Calculated properties

formula, space group, theory, unit cell volume [Å³], number of formula units Z, volume per atom [Å³]
InAlSb2, "P-4m2, No. 115", RPBE+D3, 130.6, 1, 32.64